Calculations on LaIrSn$_{3}$ (space group I4mm) with r²SCAN yield a density of 9.036 g cm⁻³, a mean nearest-neighbor separation of 2.755 Å, a lattice parameter a of 4.797 Å, a unit-cell edge length c of 10.98 Å and a mean Ir-site bond distance (CN = 5) of 2.599 Å. Calculations on a (110)-oriented surface of L12 LaPd$_{3}$ (space group Pm$\bar{3}$m) (terminated by a half-occupied layer of Pd over LaPd) with r²SCAN yield a mean of the two principal surface stresses (tension positive) of 1.2 N/m. With r²SCAN, we obtain for SrAs$_{2}$S$_{4}$ (space group P1) an E$_{g}$ (r2SCAN, no SOC) of 1.56 eV. With PET-OMat-S+D3(BJ) (machine-learned potential), we obtain for Rb$_{2}$HgTe (space group Fm$\bar{3}$m) a Hill-averaged shear modulus G$_{H}$ of 9.02 GPa, an E$_{Hill}$ of 22.55 GPa, an elastic stiffness constant C$_{11}$ of 22.55 GPa, an elastic stiffness constant C$_{12}$ of 11.21 GPa, an elastic stiffness constant C$_{44}$ of 12.32 GPa and a polycrystalline Poisson's ratio ν (Hill average) of 0.249.